First-principles data

| compound | symmetry | functional | L* | a* coordinate in CIELAB color space | CIELAB yellow-blue coordinate b* | C* (CIELAB color) |
|---|---|---|---|---|---|---|
| MgZr | P-3m1 | r2SCAN | 82 | 6 | 0.00 | 6 |
| TiPt8 | I4/mmm | r2SCAN | 85 | 1 | -4 | 4 |
| Y2CuAl2 | C2/m | r2SCAN | 76 | 4 | 5 | 7 |
| MgZrMo | P4/nmm | r2SCAN | 80 | -1 | -1 | 2 |